Calculated properties

crystal & space group & functional & result \\
\hline
RbPbAs & P63mc & HSE06 & cell volume 214.4 Å³; number of atoms in the cell 6 \\
B$_3$AlP$_3$As & Amm2 & MACE-MPA-0 (machine-learned potential) & volume of the unit cell 225.6 Å³; number of atoms in the cell 16 \\
ZrNi$_2$Cu$_3$ & Cmmm & vdW-DF2 & volume of the unit cell (Z = 2) 174.9 Å³ \\
Tc & Pm-3n & r2SCAN & unit cell volume 115.5 Å³; number of atoms in the cell 8 \\
Mg4Sc4ZnCu & Cmmm & PET-MAD-S 1.6 (machine-learned potential) & unit cell volume (Z = 2) 419.8 Å³ \\
BaU$_2$Po$_6$ & Immm & PBE & cell volume 683.1 Å³; number of atoms in the cell 18 \\
Be$_2$Cd$_2$STe$_3$ & Pmm2 & r2SCAN & unit cell volume (8 atoms) 208.5 Å³; volume per atom 26.06 Å³ \\
RbAgF2 & R-3m & PET-OMat-S (machine-learned potential) & cell volume V (hexagonal axes, 12 atoms) 319.6 Å³ \\
farringtonite Mg$_3$(PO$_4$)$_2$ & - & revTPSS & unit-cell volume (26 atoms) 322.9 Å³ \\
NbNiAl2 & P4/mmm & r²SCAN+rVV10 & cell volume V 56.26 Å³; number of atoms in the cell 4 \\
Cu3AuPd6 & C2 & SevenNet-l3i5 (machine-learned potential) & unit cell volume 295.4 Å³; number of formula units Z 2 \\
NbZn & P4/mmm & r2SCAN & cell volume (Z = 1) 31.74 Å³; volume per atom 15.87 Å³ \\